| Compound | Symmetry | Method | Result |
|---|---|---|---|
| ZrCuIn | P63mc | HSEsol | near-Fermi-level density of states (DOS, window half-width ≈ 0.2 eV) 0.204 states/eV per atom; G_Hill 71.52 GPa; VRH Young's modulus 178.0 GPa; c11 213.6 GPa; c12 86.83 GPa; c13 69.63 GPa |
| Y2CuZn4Ga3 | P-4m2 | MGGAC | near-Fermi-level density of states (DOS, window half-width ≈ 0.2 eV) 0.312 states/eV per atom |